First-principles data

Calculations on ZnHfAsN [P4/nmm] with r2SCAN yield a volume of the conventional unit cell (Z = 2) of 128.6 Å³ and a volume per atom of 16.07 Å³.